Calculated properties

formula	symmetry	system	theory	remark	result
triclinic ordered Hf1.5Zr1.5O	#1	-	PBEsol	-	near-Fermi-level density of states (DOS, window half-width ≈ 0.4 eV) 0.531 states/eV per atom; ΔE_mix vs. R-3c Zr3O and R-3c Hf3O 1.713 meV atom⁻¹
orthorhombic NbW5Mo6	#71	-	HSE06	-	near-Fermi-level density of states (DOS, window half-width ≈ 0.4 eV) 0.361 states/eV per atom
tetragonal CrAu12Ag3	#123	-	PBEsol	-	near-Fermi-level density of states (DOS, window half-width ≈ 0.4 eV) 0.366 states/eV per atom; near-EF spin polarization 10.65 %; largest on-site spin moment 3.683 Bohr magnetons
BaFePdP2	F222	on the lattice of BaFeNiP2	BLYP	-	near-Fermi-level density of states (DOS, window half-width ≈ 0.4 eV) 0.758 states/eV per atom
tetragonal Ti4AuIn3	#123	-	PBEsol	-	near-Fermi-level density of states (DOS, window half-width ≈ 0.4 eV) 0.943 states/eV per atom
tetragonal Ti2FeIr2CuGa2	#82	-	r²SCAN	-	near-Fermi-level density of states (DOS, window half-width ≈ 0.4 eV) 0.362 states/eV per atom
monoclinic Y3Rh8Ga	#8	neutral vacancy on the rhodium sublattice (site 1 of 4), 36-atom cell	HSEsol	-	near-Fermi-level density of states (DOS, window half-width ≈ 0.4 eV) 0.623 states/eV per atom
Hf4ZrCN4	I4mm	-	TM	doubtful	near-Fermi-level density of states (DOS, window half-width ≈ 0.4 eV) 0.262 states/eV per atom
triclinic ordered Hf0.375Zr0.625N	#2	neutral vacancy on the nitrogen sublattice (site 2 of 4), 32-atom cell	PBEsol	-	near-Fermi-level density of states (DOS, window half-width ≈ 0.4 eV) 0.316 states/eV per atom
hexagonal Ti2Sn	#194	beryllium-on-tin substitution, 1 in 12	PBEsol	doubtful: the average over energy may be far from the value at the Fermi level itself, and can even change the other way	near-Fermi-level density of states (DOS, window half-width ≈ 0.4 eV) 0.971 states/eV per atom
Y3AgZn2	P4/mmm	-	PBEsol	-	near-Fermi-level density of states (DOS, window half-width ≈ 0.4 eV) 0.859 states/eV per atom
monoclinic CrPt5	#6	+2.4% uniaxial strain along [010]	HSE06	-	near-Fermi-level density of states (DOS, window half-width ≈ 0.4 eV) 0.602 states/eV per atom; largest on-site spin moment 3.477 Bohr magnetons; ΔE vs. the undeformed cell 9.468 meV atom⁻¹; uniaxial stress σ (positive in tension) 8.126 GPa
Pd4NiAlP	P4/mmm	Zn substituting for Pd, 1 in 16	r2SCAN+rVV10	-	near-Fermi-level density of states (DOS, window half-width ≈ 0.4 eV) 0.312 states/eV per atom
orthorhombic LaCuSi3	#42	-	r2SCAN+SOC	-	near-Fermi-level density of states (DOS, window half-width ≈ 0.4 eV) 0.361 states/eV per atom
Au	Im-3m	-	LDA	-	near-Fermi-level density of states (DOS, window half-width ≈ 0.4 eV) 0.286 states/eV per atom
tetragonal ordered ZrNbAl0.5Ga0.5	#99	1 + 1 superlattice	LDA	-	near-Fermi-level density of states (DOS, window half-width ≈ 0.4 eV) 0.873 states/eV per atom
Ru3ZnSiGe	I4/mmm	-	OFR2	-	near-Fermi-level density of states (DOS, window half-width ≈ 0.4 eV) 0.612 states/eV per atom
cubic CuGeSb	#198	-	HISS	doubtful	near-Fermi-level density of states (DOS, window half-width ≈ 0.4 eV) 0.338 states/eV per atom
tetragonal TiV5Pd2	#115	-	r2SCAN+SOC	-	near-Fermi-level density of states (DOS, window half-width ≈ 0.4 eV) 1.125 states/eV per atom
TaMnIr2	P4/mmm	Fe substituting for Ir, 1 in 16	r2SCAN+rVV10	-	near-Fermi-level density of states (DOS, window half-width ≈ 0.4 eV) 0.551 states/eV per atom; near-EF spin polarization -30.48 %; total spin moment ms of the cell 31.11 Bohr magnetons; largest on-site spin moment 3.662 Bohr magnetons
orthorhombic Sc3CoCu2	#65	neutral vacancy on the scandium sublattice (8-fold site), 24-atom cell	PBEsol	-	near-Fermi-level density of states (DOS, window half-width ≈ 0.4 eV) 0.804 states/eV per atom; total spin moment ms of the cell 0.000 Bohr magnetons; largest on-site spin moment 0.000 Bohr magnetons
hexagonal Sr3Pb3N2Bi2	#187	1 + 1 superlattice	r²SCAN	-	near-Fermi-level density of states (DOS, window half-width ≈ 0.4 eV) 0.160 states/eV per atom
cubic MnAl12	#204	gold-on-aluminum substitution, 8.33% Au	r²SCAN	-	near-Fermi-level density of states (DOS, window half-width ≈ 0.4 eV) 0.410 states/eV per atom
NbMoS4	-	aluminum-on-molybdenum substitution in a sheet, under +4% of biaxial strain in its plane, 25% Al	rev-vdW-DF2	-	near-Fermi-level density of states (DOS, window half-width ≈ 0.4 eV) 0.426 states/eV per atom
hexagonal Zr2BTe	#194	neutral vacancy on the tellurium sublattice, 32-atom cell	MS-PBEl	-	near-Fermi-level density of states (DOS, window half-width ≈ 0.4 eV) 0.501 states/eV per atom
monoclinic ordered In0.5Al0.5Se0.25S0.75	#8	Cm order with 40% unlike pairs	vdW-DF-cx	-	near-Fermi-level density of states (DOS, window half-width ≈ 0.4 eV) 0.082 states/eV per atom
HfNi2As2	P-3m1	Pt substituting for Ni, 1 in 12	LDA	-	near-Fermi-level density of states (DOS, window half-width ≈ 0.4 eV) 0.604 states/eV per atom
tetragonal Pt2Pd8MgInGe2	#139	+3.6% biaxial strain in the (001) plane, other dimensions held	r²SCAN	-	near-Fermi-level density of states (DOS, window half-width ≈ 0.4 eV) 0.574 states/eV per atom; ΔE vs. the undeformed cell 40.10 meV atom⁻¹; mean biaxial stress (tension positive) 10.25 GPa
orthorhombic WTaRe2Te8	#44	-	LDA	doubtful: the average over energy may be far from the value at the Fermi level itself, and can even change the other way	near-Fermi-level density of states (DOS, window half-width ≈ 0.4 eV) 0.577 states/eV per atom
tetragonal SrCa2Cu2	#127	lanthanum-on-strontium substitution, 1 in 6	r²SCAN	-	near-Fermi-level density of states (DOS, window half-width ≈ 0.4 eV) 0.684 states/eV per atom
Ni4B3	Pnma	at 9 GPa	r²SCAN	-	near-Fermi-level density of states (DOS, window half-width ≈ 0.4 eV) 0.316 states/eV per atom
tetragonal Ni2B	#140	-	PBEsol	-	near-Fermi-level density of states (DOS, window half-width ≈ 0.4 eV) 0.644 states/eV per atom